Computed values

DFT-r2SCAN gives tetragonal ZnGa$_2$Sn$_2$ (space group P4/mbm) an unscreened intraband plasma energy of 7.03 eV, a smallest eigenvalue of the unscreened plasma frequency tensor of 6.76 eV, a first (lowest) plasmon energy of 13.28 eV, a plasmonic figure of merit −ε′/ε″ at 633 nm of 2.2, an absorptance averaged over the solar spectrum in the opaque limit of 13 % and a visible light transmission (VLT) through a 10 nm film of 17 %.
r2SCAN+rVV10 gives Ag2Hg2I3 (space group C2/m) an unscreened intraband plasma energy of 2.27 eV, a smallest eigenvalue of the unscreened plasma frequency tensor of 0.74 eV, a first (lowest) plasmon energy of 1.30 eV, a threshold photon energy ħω_ib for interband absorption of 2.43 eV, an energy width of the transparent range above the plasmon of 1.13 eV and an absorptance averaged over the solar spectrum in the opaque limit of 75 %.
r2SCAN+rVV10 gives tetragonal Tm$_3$Sb (space group P4$_2$/n) an unscreened intraband plasma energy of 1.47 eV, a smallest eigenvalue of the unscreened plasma frequency tensor of 1.17 eV, a first (lowest) plasmon energy of 14.71 eV, a plasmonic figure of merit −ε′/ε″ at 633 nm of 0.05, an absorptance averaged over the solar spectrum in the opaque limit of 50 % and a visible light transmission (VLT) through a 10 nm film of 37 %.
DFT-r2SCAN gives orthorhombic Rh$_5$Sn$_2$Ge (space group Pbam) an unscreened intraband plasma energy of 2.41 eV, a smallest eigenvalue of the unscreened plasma frequency tensor of 2.08 eV, a first (lowest) plasmon energy of 20.28 eV, a plasmonic figure of merit −ε′/ε″ at 633 nm of 0.14, an absorptance averaged over the solar spectrum in the opaque limit of 42 % and a visible light transmission (VLT) through a 10 nm film of 21 %.
r2SCAN+rVV10 gives tetragonal SnBi (space group I-4m2) an unscreened intraband plasma energy of 8.69 eV, a smallest eigenvalue of the unscreened plasma frequency tensor of 8.41 eV, a first (lowest) plasmon energy of 14.26 eV, a plasmonic figure of merit −ε′/ε″ at 633 nm of 2.1, an absorptance averaged over the solar spectrum in the opaque limit of 14 % and a visible light transmission (VLT) through a 10 nm film of 20 %.
DFT-r2SCAN gives cubic La$_{12}$GeSi$_6$ (space group Im-3) an unscreened intraband plasma energy of 1.11 eV, a first (lowest) plasmon energy of 12.58 eV, a plasmonic figure of merit −ε′/ε″ at 633 nm of 0.06, an absorptance averaged over the solar spectrum in the opaque limit of 44 %, a visible light transmission (VLT) through a 10 nm film of 23 % and an absorptive part ε$_2$ of the interband dielectric function averaged from 800 to 2500 nm of 36.
DFT-r2SCAN predicts that RhPt2Cu8 (space group C2/m) has an unscreened intraband plasma energy of 4.23 eV, a smallest eigenvalue of the unscreened plasma frequency tensor of 3.65 eV, a plasmonic figure of merit −ε′/ε″ at 633 nm of 0.53, an absorptance averaged over the solar spectrum in the opaque limit of 34 %, a visible light transmission (VLT) through a 10 nm film of 23 % and a hyperbolic window width of 0.00 eV.
DFT-r2SCAN predicts that NiAuBi2 (space group P-3m1) has an unscreened intraband plasma energy of 5.61 eV, a smallest eigenvalue of the unscreened plasma frequency tensor of 4.41 eV, a first (lowest) plasmon energy of 14.03 eV, a plasmonic figure of merit −ε′/ε″ at 633 nm of 0.33, an absorptance averaged over the solar spectrum in the opaque limit of 30 % and a visible light transmission (VLT) through a 10 nm film of 16 %.
DFT-r2SCAN predicts that tetragonal Ca$_2$PtGe$_2$ (space group P4/mbm) has an unscreened intraband plasma energy of 3.22 eV, a smallest eigenvalue of the unscreened plasma frequency tensor of 2.03 eV, a first (lowest) plasmon energy of 14.66 eV, an absorptance averaged over the solar spectrum in the opaque limit of 55 %, a visible light transmission (VLT) through a 10 nm film of 30 % and a hyperbolic window width of 0.00 eV.
DFT-r2SCAN predicts that tetragonal CaPd$_8$Zn$_4$ (space group I4/mmm) has an unscreened intraband plasma energy of 4.68 eV, a smallest eigenvalue of the unscreened plasma frequency tensor of 4.61 eV, a plasmonic figure of merit −ε′/ε″ at 633 nm of 0.30, an absorptance averaged over the solar spectrum in the opaque limit of 38 %, a visible light transmission (VLT) through a 10 nm film of 28 % and a hyperbolic window width of 0.00 eV.
DFT-r2SCAN gives hexagonal Ti$_2$TaGaC$_2$ (space group P6$_3$/mmc) an unscreened intraband plasma energy of 3.18 eV, a smallest eigenvalue of the unscreened plasma frequency tensor of 3.06 eV, a first (lowest) plasmon energy of 18.31 eV, an absorptance averaged over the solar spectrum in the opaque limit of 45 %, a visible light transmission (VLT) through a 10 nm film of 24 % and a hyperbolic window width of 0.00 eV.
DFT-r2SCAN gives Au12In3Al (space group P4/mmm) an unscreened intraband plasma energy of 7.69 eV, a smallest eigenvalue of the unscreened plasma frequency tensor of 7.51 eV, a plasmonic figure of merit −ε′/ε″ at 633 nm of 1.2, an absorptance averaged over the solar spectrum in the opaque limit of 23 %, a visible light transmission (VLT) through a 10 nm film of 34 % and a hyperbolic window width of 0.00 eV.
DFT-r2SCAN predicts that cubic ordered V$_2$W$_{0.5}$Mo$_{0.5}$ (space group F-43m) has an unscreened intraband plasma energy of 4.43 eV, a first (lowest) plasmon energy of 21.69 eV, an absorptance averaged over the solar spectrum in the opaque limit of 39 %, a visible light transmission (VLT) through a 10 nm film of 10 % and an absorptive part ε$_2$ of the interband dielectric function averaged from 800 to 2500 nm of 40.
DFT-r2SCAN predicts that cubic Co$_3$SnB (space group Pm-3m) has an unscreened intraband plasma energy of 4.30 eV, a first (lowest) plasmon energy of 16.31 eV, an absorptance averaged over the solar spectrum in the opaque limit of 49 %, a visible light transmission (VLT) through a 10 nm film of 27 % and an absorptive part ε$_2$ of the interband dielectric function averaged from 800 to 2500 nm of 16.
DFT-r2SCAN predicts that rhombohedral NiAlSi (space group R-3m) has an unscreened intraband plasma energy of 6.62 eV, a smallest eigenvalue of the unscreened plasma frequency tensor of 6.15 eV, a first (lowest) plasmon energy of 18.52 eV, an absorptance averaged over the solar spectrum in the opaque limit of 38 %, a visible light transmission (VLT) through a 10 nm film of 41 % and a hyperbolic window width of 0.00 eV.
DFT-r2SCAN predicts that Cu6Zn8Ge (space group R-3) has an unscreened intraband plasma energy of 5.97 eV, a smallest eigenvalue of the unscreened plasma frequency tensor of 5.21 eV, a first (lowest) plasmon energy of 13.65 eV, a plasmonic figure of merit −ε′/ε″ at 633 nm of 0.80, an absorptance averaged over the solar spectrum in the opaque limit of 27 % and a visible light transmission (VLT) through a 10 nm film of 24 %.
DFT-r2SCAN gives tetragonal In$_{14}$SnBi (space group P4/mmm) an unscreened intraband plasma energy of 7.53 eV, a smallest eigenvalue of the unscreened plasma frequency tensor of 7.23 eV, a first (lowest) plasmon energy of 11.20 eV, a plasmonic figure of merit −ε′/ε″ at 633 nm of 1.9, an absorptance averaged over the solar spectrum in the opaque limit of 12 % and a visible light transmission (VLT) through a 10 nm film of 14 %.
DFT-r2SCAN gives orthorhombic molybdenum boron carbide (space group Cmcm) an unscreened intraband plasma energy of 4.87 eV, a smallest eigenvalue of the unscreened plasma frequency tensor of 3.17 eV, an absorptance averaged over the solar spectrum in the opaque limit of 38 %, a visible light transmission (VLT) through a 10 nm film of 12 %, a hyperbolic window width of 0.00 eV and an absorptive part ε$_2$ of the interband dielectric function averaged from 800 to 2500 nm of 37.
DFT-r2SCAN predicts that orthorhombic Ba$_4$Pd$_3$In (space group Pmm2) has an unscreened intraband plasma energy of 2.42 eV, a smallest eigenvalue of the unscreened plasma frequency tensor of 1.43 eV, a first (lowest) plasmon energy of 6.13 eV, an absorptance averaged over the solar spectrum in the opaque limit of 51 %, a visible light transmission (VLT) through a 10 nm film of 38 % and a hyperbolic window width of 0.00 eV.
DFT-r2SCAN predicts that orthorhombic Sr$_3$Pd$_4$Si$_4$ (space group Immm) has an unscreened intraband plasma energy of 3.88 eV, a smallest eigenvalue of the unscreened plasma frequency tensor of 2.50 eV, a first (lowest) plasmon energy of 13.14 eV, a plasmonic figure of merit −ε′/ε″ at 633 nm of 0.75 and an absorptance averaged over the solar spectrum in the opaque limit of 40 %.
DFT-r2SCAN gives orthorhombic Pd$_3$Ge (space group Pnma) an unscreened intraband plasma energy of 2.51 eV, a smallest eigenvalue of the unscreened plasma frequency tensor of 2.39 eV, a plasmonic figure of merit −ε′/ε″ at 633 nm of 0.16, an absorptance averaged over the solar spectrum in the opaque limit of 40 %, a visible light transmission (VLT) through a 10 nm film of 23 % and a hyperbolic window width of 0.00 eV.
DFT-r2SCAN predicts that monoclinic TiPd$_2$Au$_2$ (space group C2/m) has an unscreened intraband plasma energy of 3.93 eV, a smallest eigenvalue of the unscreened plasma frequency tensor of 3.69 eV, an absorptance averaged over the solar spectrum in the opaque limit of 41 %, a visible light transmission (VLT) through a 10 nm film of 14 %, a hyperbolic window width of 0.00 eV and an absorptive part ε$_2$ of the interband dielectric function averaged from 800 to 2500 nm of 31.
DFT-r2SCAN predicts that Au3Ge2 (space group Cmcm) has an unscreened intraband plasma energy of 5.58 eV, a smallest eigenvalue of the unscreened plasma frequency tensor of 4.48 eV, a first (lowest) plasmon energy of 11.72 eV, a plasmonic figure of merit −ε′/ε″ at 633 nm of 0.82, an absorptance averaged over the solar spectrum in the opaque limit of 26 % and a visible light transmission (VLT) through a 10 nm film of 17 %.
DFT-r2SCAN gives tetragonal CrMn$_4$Co$_3$ (space group P4/mmm) an unscreened intraband plasma energy of 2.73 eV, a smallest eigenvalue of the unscreened plasma frequency tensor of 2.39 eV, a first (lowest) plasmon energy of 9.18 eV, an absorptance averaged over the solar spectrum in the opaque limit of 45 %, a visible light transmission (VLT) through a 10 nm film of 20 % and a hyperbolic window width of 0.00 eV.